Within mBEEF, MoSnO$_4$ (No. 109) is found to have a net spin moment of 0.33 μB/atom.
Within r2SCAN, Ti$_4$AlSi$_2$N$_8$ (No. 160) is found to have a net spin moment of 0.00 μB/atom.